| Compound | Space group | lab value | Theory | Result |
|---|---|---|---|---|
| Cs2TiCl6 | Fm-3m | density = 3.28 g/cm³ (298 K) | r2SCAN+rVV10 | energy above hull 0.0 meV/atom; cohesive energy 3.83 eV/atom; density 3.34 g/cm³ |
| V4O7F5 | P1 | - | r2SCAN+U | electron density of states mass 3.5 m_e; effective density of conduction states at 300 K 1.6e+20 per cm³; distance to the next conduction band of its spin 0.01 eV; hole mass 7.2 m_e; hole density of states mass 13 m_e; effective density of valence states at 300 K 1.1e+21 per cm³ |
| Zr3V2C3N2 | I4/mmm | - | r2SCAN meta-GGA | density of states within about 0.2 eV of the Fermi level 0.500 states/eV per atom |
| VCo2Ni | R-3m | - | r2SCAN meta-GGA | mean Bader charge (V) 1.12 e; mean Bader charge (Co) -0.36 e; mean Bader charge (Ni) -0.40 e |
| Sr2NiPtIn4 | Amm2 | - | r2SCAN meta-GGA | states at the Fermi level per eV per atom of its element (Sr 4d) 0.34; states at the Fermi level per eV per atom of its element (Ni 3d) 0.42; states at the Fermi level per eV per atom of its element (Pt 5d) 0.19; states at the Fermi level per eV per atom of its element (In 5s) 0.049; states at the Fermi level per eV per atom of its element (In 5p) 0.40 |
| In2GaAlAs4 | P-4m2 | - | BEEF-vdW | lowest optical phonon at the zone centre (negative if imaginary) 46.65 cm⁻¹ |
| YZrFe8B2 | P6/mmm | - | r2SCAN meta-GGA | mean Bader charge (Y) 1.66 e; mean Bader charge (Zr) 1.59 e; mean Bader charge (Fe) -0.20 e; mean Bader charge (B) -0.84 e |
| ZrVCu2Ga4 | P4mm | - | DFT (PBEsol) | volume 15 Å³ per atom |
| Co2Al | Cmmm | - | r2SCAN meta-GGA | mean Bader basin volume (Co) 14.5 Å³; mean Bader basin volume (Al) 5.4 Å³ |
| Rb2MnO3 | Cmcm | - | HSE06 hybrid DFT | calculated least direct gap 2.83 eV |
| MnO2 | R-3m | - | r2SCAN + SOC | magnetic anisotropy constant 0.68 MJ/m³; magnetic anisotropy energy 0.13 meV per magnetic atom; magnetic anisotropy field 1.5 T; magnetic hardness parameter 0.83; bound on the energy product 247 kJ/m³; spin magnetisation 1.12 T |
| Nb3Mn | Immm | - | r2SCAN meta-GGA | width of hyperbolic range 0.00 eV; mean interband ε2 from 800 to 2500 nm 66 |